Computed values

Na2InPb [F-43m], on the lattice of Na2CdPb; r2SCAN+rVV10; DOS within ~0.2 eV of E_F: 0.558 states/eV per atom; mean magnitude of the group velocity on the Fermi surface: 6.802 10⁵ m/s
Dy2Ni2Sn [P4/mbm]; r2SCAN meta-GGA; 5d-projected electron count per Dy site in the occupied bands: 2.3; occupied Dy 5d band center relative to the Fermi level: -2.40 eV; 3d-projected electron count per Ni site in the occupied bands: 8.9; occupied Ni 3d band center relative to the Fermi level: -1.78 eV; 5s-projected electron count per Sn site in the occupied bands: 1.3; occupied Sn 5s band center relative to the Fermi level: -7.85 eV
Zn3Al12Ge [P4/mmm]; r2SCAN meta-GGA; wavelength at the reflectance minimum: 730 nm; reflectivity at the bottom of the spectral dip: 81 %
MgSnO2(OH)2 [C2/m], scheme: MBD-FI, parts: layers; HSE06 without dispersion (on r2SCAN+rVV10's structures); exfoliation energy (HSE06, no vdW correction): 45.0 meV/Å²
Ba3Y2Cu2PtO10 [C2/m], at 300 K; r2SCAN meta-GGA; 50% thermal conductivity accumulation frequency at 100 nm grain size: 70 cm⁻¹; 90% thermal conductivity accumulation frequency at 100 nm grain size: 277 cm⁻¹
lanthanum orthotantalate [C2/c]; HSEsol; formation energy per atom: -3.4 eV per atom
bismuthinite (bismuth sulphide) [Pnma], v(Bi), site 4c at 0.01 0.25 0.17; r2SCAN+rVV10 with HSE06 band edges; (3+/+) charge transition level above the VBM: 0.66 eV; (3+/+) charge transition level below the CBM: 1.33 eV; (+/3-) charge transition level above the VBM: 1.10 eV; (+/3-) charge transition level below the CBM: 0.89 eV
La(BH4)3 [Fm-3c]; r2SCAN meta-GGA; principal component of the electric field gradient at the lanthanum site: 0.00 ×10²¹ V/m²; principal component of the electric field gradient at the boron site: -0.152 ×10²¹ V/m²; asymmetry parameter η of the B EFG tensor: 0.00; magnitude of C_Q(B): 0.149 MHz; B NQR frequency ν_NQR (highest line): 0.075 MHz; principal component of the electric field gradient at the hydrogen site: 1.74 ×10²¹ V/m²
MgVO2 [Fd-3m]; r2SCAN+U; ⟨q_Bader⟩(Mg): 1.75 e; ⟨q_Bader⟩(V): 1.45 e; ⟨q_Bader⟩(O): -1.60 e
Mg2CoIrAs2 [Ibam]; r2SCAN meta-GGA; plasma frequency: 2.06 eV; RMS Fermi velocity: 2.89 ×10⁵ m/s; figure of merit ρ_0λ: 36.3 ×10⁻¹⁶ Ω m²; lowest Drude plasma frequency: 1.57 eV; maximum plasma energy ħω_p: 2.27 eV; resistivity–mean free path product along the best axis: 29.3 ×10⁻¹⁶ Ω m²
HfB2/Ge(111) metal-semiconductor junction; r2SCAN with HSE06 band edges (remark: this method failed its lab check); electron Schottky barrier: 0.67 eV; hole Schottky barrier: -0.01 eV
CdInSbTe [R3m]; r2SCAN with spin–orbit coupling (remark: The undoped crystal's own electrons and holes change the coefficient by 10 μV/K or more up to 10¹⁸ per cm³ at 600 K and up to 10¹⁹ at 900 K, and the second set's often at heavier doping and lower temperature too. Those values, of which some even have their sign reversed, hang on the gap, and on giving electrons and holes the same relaxation time. r2SCAN usually makes a gap too narrow. HSE06 gives these bands a gap of 0.55 eV); electrical conductivity per relaxation time σ/τ of the undoped material at 300 K: 0.0015 ×10¹⁸ per Ω m s; electrical conductivity per relaxation time σ/τ of the undoped material at 600 K: 0.092 ×10¹⁸ per Ω m s; electrical conductivity per relaxation time σ/τ of the undoped material at 900 K: 0.45 ×10¹⁸ per Ω m s
La10Sn4N3 [I4/mmm]; r2SCAN meta-GGA; ⟨q_Bader⟩(La): 1.34 e; ⟨q_Bader⟩(Sn): -1.97 e; ⟨q_Bader⟩(N): -1.84 e
Sb2Se [C2/m]; r2SCAN+rVV10; worst-axis ρ_0λ: 28.8 ×10⁻¹⁶ Ω m²
Am2Ge2O7 [Fd-3m], at 300 K; r2SCAN meta-GGA; cubic-to-harmonic force ratio in percent at classical thermal displacements: 13; four-phonon scattering as a percentage of all scattering of heat-carrying phonons: 4; off-diagonal contribution to lattice thermal conductivity in percent: 7
aragonite-type barium carbonate, S(O), site 4c at 0.09 0.25 0.6; r2SCAN with HSE06 band edges (remark: further charges may be stable); 300 K emission peak width (FWHM) for capture of a CBM electron by the +1 charge state: 0.66 eV
Nb2V3Al [R-3m]; HSE12s; volume: 15 Å^3/atom
BaNiGe [P4/nmm]; r2SCAN meta-GGA; theoretical E_gap: 0.0 eV
KTlSO4 [P21/m]; r2SCAN meta-GGA; principal component of the electric field gradient at the sulfur site: -0.32 ×10²¹ V/m²; asymmetry parameter η of the S EFG tensor: 0.97; magnitude of C_Q(S): 0.540 MHz; S NQR frequency ν_NQR (highest line): 0.309 MHz
cubic Nb3Sn(100)/TiO2(112) [I41/amd] interface; r2SCAN+rVV10; shortest interatomic distance across the interface: 2.08 Å; interface dipole barrier: -1.62 eV
YTi2Ir2, (100) film, about 8 Å thick (on the ordered crystal's own axes), with Co for the outermost Ir; DFT (PBEsol); E_vac − E_F: 3.4 eV
ScSiSe3 [R-3], P(Se), in the growth that favours it most; r2SCAN+rVV10 with HSE06 band edges; ΔH_f (E_F = E_VBM + E_g/2): 1.71 eV
CrAl5 [R-3c]; r2SCAN meta-GGA; principal component of the electric field gradient at the chromium site: 2.00 ×10²¹ V/m²; asymmetry parameter η of the Cr EFG tensor: 0.00; magnitude of C_Q(Cr): 7.26 MHz; Cr NQR frequency ν_NQR (highest line): 3.63 MHz
NiVO4 [Cm]; r2SCAN+U; effective valence band density of states (300 K): 1.6e+20 cm⁻³; energy separation to the next valence band of the same spin: 0.18 eV; depth of the opposite-spin valence-band top below the VBM: 0.08 eV
MgHgS2 [I-42d], neutral v(Hg), 40-atom cell, from the pure elements; SOGGA (remark: doubtful: it includes the strain energy of another functional's geometry); defect formation enthalpy ΔH_f: 3.5 eV
AgAsSe2 [R-3]; r2SCAN+rVV10; splitting of the top two valence bands: 0.00 eV
antifluorite Na2S [Fm-3m]; revTPSS; elastic stiffness coefficient c33: 53.5 GPa; elastic stiffness coefficient c44: 17.1 GPa; elastic stiffness coefficient c66: 17.1 GPa [lab value: C44 21.3 GPa (antifluorite)]
In5GaSb6 [C2], (1 0 0)-oriented surface, 20.5 Å film; HSE06 hybrid DFT; theoretical min. direct gap: 0.812 eV
MgSn(PO4)2 [C2/m], at 300 K; r2SCAN meta-GGA; lattice heat conductivity: 8.1 W m⁻¹ K⁻¹; isotope-pure lattice thermal conductivity (LTC): 8.2 W m⁻¹ K⁻¹; κ_lat (grain size 100 nm): 5.4 W m⁻¹ K⁻¹; lattice contribution to the thermal diffusivity: 3.5 mm²/s; ρc_v: 2.34 MJ/(m³ K); heat-capacity-weighted anharmonic phonon linewidth as a percentage of frequency: 1.6
Rb2PdH4 [P42/mnm]; DFT (PBEsol); theoretical largest spacing between adjacent energy levels near the Fermi level: 3.081 eV; theoretical occupied-unoccupied gap: 3.081 eV
LiAgBeSiTe4 [I-4]; DD-RSH-CAM with spin-orbit coupling; theoretical E_gap: 1.2 eV
Y2Co3Ga5 [Ibam]; r2SCAN meta-GGA; principal component of the electric field gradient at the yttrium site: 5.63 ×10²¹ V/m²; asymmetry parameter η of the Y EFG tensor: 0.09